compound	space group	case	method	remark	result	measured
CdY₂PbO₆	R3	fixed CdBi₂PbO₆ cell	HSE06 hybrid DFT	-	min. optical phonon freq. at Γ (imag. as negative) 58.30 cm^-1	-
LiCaGaN₂	P2₁/c	-	r2SCAN meta-GGA	-	Ga 4s orbital occupancy per atom 0.8; DOS-weighted average of E − E_VBM over occupied Ga 4s states -7.35 eV; Ga 4p orbital occupancy per atom 1.0; DOS-weighted average of E − E_VBM over occupied Ga 4p states -2.88 eV; N 2p orbital occupancy per atom 4.6; DOS-weighted average of E − E_VBM over occupied N 2p states -1.86 eV	-
La2Ir4ZnAs3	P-4m2	-	r2SCAN meta-GGA	-	intraband plasma frequency 3.12 eV; root-mean-square Fermi velocity 4.13 ×10⁵ m/s; ρ0λ product 22.4 ×10⁻¹⁶ Ω m²; plasma frequency along the direction where it is lowest 2.12 eV; maximum plasma energy ħω_p 3.51 eV; best-axis ρλ 17.9 ×10⁻¹⁶ Ω m²	-
BaU₂S₅	P2₁/c	-	r2SCAN meta-GGA	-	energy separation between the spin-up and spin-down valence band maxima 0.75 eV; spin splitting between the conduction band edges 0.83 eV	-
LaMgB₃O₇	Cmme	conduction electrons	r2SCAN with spin–orbit coupling	-	(S²σ/τ)_max at T = 300 K 14 ×10¹⁰ W/(m K² s); (S²σ/τ)_max at T = 600 K 14 ×10¹⁰ W/(m K² s); (S²σ/τ)_max at T = 900 K 12 ×10¹⁰ W/(m K² s)	-
Sc₂TaIr₉	P4/mmm	-	r2SCAN meta-GGA	-	electric field gradient (EFG) Vzz at scandium nuclei 0.42 ×10²¹ V/m²; EFG asymmetry (Sc) 0.00; Sc quadrupolar coupling constant CQ (absolute value) 2.26 MHz; Sc NQR frequency ν_NQR (highest line) 0.484 MHz; electric field gradient (EFG) Vzz at tantalum nuclei -3.27 ×10²¹ V/m²; EFG asymmetry (Ta) 0.00	-
amorphous Zn45In39W16 oxide	-	-	r2SCAN+rVV10	a learned potential made the glass	minimum thermal conductivity at 300 K (Cahill-Pohl model) 0.83 W m-1 K-1; high-T Cahill-Watson-Pohl minimum thermal conductivity 0.90 W m-1 K-1; longitudinal wave velocity 4.49 km/s; shear-wave velocity VS 2.22 km/s	-
NaLiPdSe₂	Cmc2₁	-	r2SCAN meta-GGA	-	electron effective mass along a 0.30 m_0; conduction-band effective mass along c 2.3 m_0; electron effective mass along b 4.5 m_0	-
tetragonal LaSeF	-	-	r2SCAN meta-GGA	-	electric field gradient (EFG) Vzz at lanthanum nuclei 3.87 ×10²¹ V/m²; EFG asymmetry (La) 0.00; La quadrupolar coupling constant CQ (absolute value) 19.3 MHz; La NQR frequency ν_NQR (highest line) 4.13 MHz; electric field gradient (EFG) Vzz at selenium nuclei -4.12 ×10²¹ V/m²; EFG asymmetry (Se) 0.00	-
ordered LiMg₁.₅Cd₀.₅Au	P4̄m2	-	r2SCAN meta-GGA	-	resistivity–mean free path product along the worst axis 12.7 ×10⁻¹⁶ Ω m²	-
Ga₃PAsBi	Imm2	-	r2SCAN meta-GGA	-	min. optical phonon freq. at Γ (imag. as negative) 46.41 cm^-1; direction-averaged lattice contribution to the thermal conductivity at 300 K 11.61 W m-1 K-1; isotropic average of the lattice thermal conductivity tensor at 300 K in the absence of isotopic disorder 11.73 W m-1 K-1	-
PoCl₂	P4/mmm	optimization started from an orthorhombic Pmmm cell	r2SCAN meta-GGA	-	calculated bandgap 0.00 eV	-
cristobalite-like GeSe₂	I4̄2d	-	HSE06 hybrid DFT	-	calculated minimum vertical gap between the valence and conduction bands 2.71 eV; calculated band gap with SOC 2.30 eV	GeSe2 (P21/c): band gap 2.5 eV (crystalline); GeSe2 (amorphous): optical gap 2.2 eV (optical absorption)
Rb₂NaAl₆F₂₁	C2	H interstitial	HSE06 hybrid DFT	further charges may be stable; By its imaginary polar vibration the perfect crystal would distort at 0 K, and these numbers are for the undistorted form	(+1/-1) charge transition level above the VBM 6.94 eV; (+1/-1) charge transition level below the CBM 2.63 eV	-
LiMn₄FeW₂O₁₂	P1	-	r2SCAN+U	-	shear elastic modulus 57 GPa; Young's modulus E 152 GPa	-
L21 Ir₂MnGa	-	-	r2SCAN meta-GGA	-	ratio of absorption cross-section to particle volume for a small sphere suspended in water at wavelengths of 400 to 700 nm 10 μm²/μm³; ratio of absorption cross-section to particle volume for a small sphere suspended in water at wavelengths of 700 to 1350 nm 5.8 μm²/μm³	-